Calculated properties

Ir2BaAsP (I4mm, tetragonal) / DFT-r2SCAN / electronic DOS at the Fermi energy 0.52 per eV per atom
Al5Ni3Y2 (Cmc21, orthorhombic) / DFT-r2SCAN / electronic DOS at the Fermi energy 0.45 per eV per atom
BiPdBa (P-6m2, hexagonal) / r²SCAN+rVV10 / electronic DOS at the Fermi energy 0.69 per eV per atom
Pd9Nb2Hf (I4/mmm, tetragonal) / DFT-r2SCAN / electronic DOS at the Fermi energy 0.36 per eV per atom